Formula  Symmetry  System  Functional  Remark  Result  experimental value
cubic Co<sub>2</sub>Ta  Fd-3m, cubic  W dopant on a Ta site, 1-in-8 replacement  DFT-LDA  doubtful  total spin moment m<sub>s</sub> of the cell 2.804 Bohr magnetons  -
B6O  R-3m  -  SCAN  -  elastic stiffness coefficient c<sub>33</sub> 493 GPa; elastic stiffness coefficient c<sub>44</sub> 188 GPa; elastic stiffness coefficient c<sub>66</sub> 243 GPa  -
a-Ge<sub>25</sub>S<sub>67</sub>Se<sub>8</sub>  -  -  r2SCAN meta-GGA  a learned potential made the glass  low-frequency dielectric constant 5.62  -
hexagonal lanthanum aluminum oxide (LaAlO<sub>3</sub>)  P6<sub>3</sub>/mmc, hexagonal  -  AM05  -  theoretical lowest direct band-gap energy E<sub>dir</sub> 3.482 eV  LaAlO3 (perovskite, R-3c): band gap 5.6 eV